Calculated properties

Calculations on copper germanate (CuGeO3) [Pmmn, no. 59] with r²SCAN+U+rVV10 yield a cell volume of 378.3 Å³, a number of formula units Z of 6 and a volume per atom of 12.61 Å³.
With PBE, we obtain for TiVSi4 [F222] a cell volume of 321.7 Å³, a number of atoms in the cell of 24 and a volume per atom of 13.40 Å³.
Calculations on rock-salt strontium sulfide with PBE+D3 yield a cell volume (Z = 4) of 217.9 Å³.
Calculations on Cu3Au-type PdAu3 with MS2 yield a cell volume (4 atoms) of 65.08 Å³.
With r2SCAN, we obtain for Fe5GeB2 [I4/mcm, no. 140] a cell volume (32 atoms) of 328.3 Å³.
Calculations on In3Ga2Al2As7 [I-4m2] with PBEsol yield a cell volume of 699.1 Å³ and a number of atoms in the cell of 28.
With PBE, we obtain for CsRbPt [Pnma, no. 62] a cell volume (12 atoms) of 480.4 Å³.
Calculations on Rb2In2PbSn [P4mm] with r²SCAN+rVV10 yield a cell volume (Z = 1) of 213.1 Å³.
With BEEF-vdW, we obtain for LaNi2P2 [I4/mmm, no. 139] a cell volume of 155.8 Å³ and a number of atoms in the cell of 10.
With MACE-MPA-0 (machine-learned potential), we obtain for CdSnPAs [I212121] a cell volume (16 atoms) of 442.8 Å³.
Calculations on α-chromium with rev-vdW-DF2 yield a cell volume (2 atoms) of 22.90 Å³.
Calculations on LaSmAl2O6 [Pmn2_1, no. 31] with r2SCAN yield a cell volume (Z = 2) of 213.4 Å³ and a volume per atom of 10.67 Å³.